First-principles data

We ran HSE06 on Cd2HgTe3 in P-4m2 and found that its calculated minimum vertical band gap is 0.918 eV.
We ran r2SCAN on Ca3CrTa3N8 in R-3m and found that its largest local spin moment inside an integration sphere is 2.37 Bohr magnetons.
We ran r2SCAN on HfFe in Pm-3m and found that its calculated SOC-corrected band gap is 0.00 eV.
When Y4Al2P in C2/m is calculated with r2SCAN (remark: metallic, and in good metals electrons carry most of the heat), the Pugh's ductility index (B/G) is 2.31, the P-wave velocity VP is 5.00 km/s, the transverse speed of sound is 2.62 km/s, the Debye sound velocity vD is 2.93 km/s, the Debye temperature is 294 K and the minimum lattice thermal conductivity is 0.65 W m⁻¹ K⁻¹.
We ran r2SCAN on Ni2Rh2IrPt2 in C2/m and found that its magnitude of ms(Ni) with SOC is 0.97 Bohr magnetons, its magnitude of ms(Rh) with SOC is 0.58 Bohr magnetons, its magnitude of ms(Ir) with SOC is 0.57 Bohr magnetons, its magnitude of ms(Pt) with SOC is 0.20 Bohr magnetons and its total spin mag. moment incl. SO coupling is 3.89 μB per formula unit.
We ran r²SCAN+rVV10 on Rb2KPaSe4 in P2/m and found that its hole effective mass along b is 1.1 m0, its effective mass of holes at 9° to the ab-plane normal is 1.3 m0 and its valence-band hole effective mass at an angle of 9° to a is 1.8 m0.
We ran r2SCAN on the (101) facet of Ti2Ni2GaSb in I-42d (outermost layer a half layer of Ni, subsurface TiSb, Ni and TiGa) and found that its energy of occupied surface states above the valence band maximum is 0.27 eV, its lowest empty surface level below the bottom of the conduction band is 0.14 eV and its half the trace of the surface stress tensor (tensile positive) is 1.8 N/m.
We ran AM05 on neutral Va(Ir) in IrCu2Al9 in P4/mmm (48-atom host supercell) and found that its electronic density of states near the Fermi level (within about 0.4 eV) is 0.354 states/eV per atom.